Computed values

Formula & Space group & System & Theory & Remark & Result \\
\hline
HgPdSm & P-62m & - & DFT (r2SCAN) & - & average Sm Bader charge 1.57 e; average Pd Bader charge -0.94 e; average Hg Bader charge -0.64 e \\
PoO2 & Fm-3m & F on O's site, in the growth that favours it most & r2SCAN with HSE06 band edges & - & midgap formation energy -0.55 eV \\
orthorhombic molybdenum hemicarbide & - & +1.5% (100) biaxial strain & LAK & - & DOS near E_F (about ±0.4 eV) 0.528 states/eV per atom \\
Pd6Y5 & Cmmm & - & DFT (r2SCAN) & - & electronic density of states at the Fermi level N(E_F) 0.63 per eV per atom \\
orthorhombic perovskite samarium scandium oxide & - & - & vdW-DF2 & - & E_form -3.86 eV per atom \\
BaS3 & P-421m & Ba vacancy, in the growth that favours it most & r2SCAN+rVV10 with HSE06 band edges & further charges may be stable & defect formation energy at the valence band maximum (q = 0) 2.09 eV; defect formation energy at the valence band maximum (q = -2) 3.18 eV \\
Mn(PF6)2 & P-1 & - & hybrid DFT (HSE06) & - & largest absolute integrated magnetization in any Mn atomic sphere 4.32 Bohr magnetons \\
Ga2SrAs2 & P2/m & electron transport & HSE06+SOC & - & maximum power factor divided by relaxation time at 300 K with a Seebeck coefficient magnitude of at least 100 μV/K 1.8 ×10¹⁰ W/(m K² s) \\
Y2K5Si4O13F & P2_1/m & - & DFT (r2SCAN) & - & average QTAIM atomic volume of K 18.9 Å³; average QTAIM atomic volume of Y 12.6 Å³; average QTAIM atomic volume of Si 2.8 Å³; average QTAIM atomic volume of O 17.1 Å³; average QTAIM atomic volume of F 15.3 Å³ \\
nickel digermanide (NiGe2) & Fm-3m & - & rSCAN & - & mean atomic volume 15.2 Å^3/atom \\
YbLiSe2 & R-3m & with the lattice vectors of LiYbS2 & DFT (PBEsol) & - & Θ_D (elastic) 313.1 K \\
Ga16Co15Mo16 & I-43m & - & DFT (r2SCAN) & - & magnetic moment 0.00 μB per atom \\
NbAuAl2 & P4/mmm & -2% biaxial strain in the (100) plane & DFT (PBEsol) & - & mean atomic volume 15.6 Å^3/atom \\
Ni5MgSc & R-3m & - & DFT (r2SCAN) & - & ΔE vs. competing phases 13 meV per atom; cohesive energy per atom 4.46 eV per atom; density of states at the Fermi level 0.74 per eV per atom \\
strontium lanthanum gallate (SrLaGaO4) & I4mm & - & DFT (r2SCAN) & signs depend on the cell's orientation & ionic part of the EO coefficient r33 -2.80 pm/V; ionic part of the EO coefficient r51 1.09 pm/V; ionic part of the EO coefficient r13 1.05 pm/V \\
V2PdO6 & C2/c & - & DFT (r2SCAN) & - & occupation n_4d per Pd atom 8.4; centre of gravity of the occupied Pd 4d states with respect to the top of the valence band -2.31 eV; occupation n_3d per V atom 2.9; centre of gravity of the occupied V 3d states with respect to the top of the valence band -4.71 eV; occupation n_2p per O atom 4.7; centre of gravity of the occupied O 2p states with respect to the top of the valence band -4.00 eV \\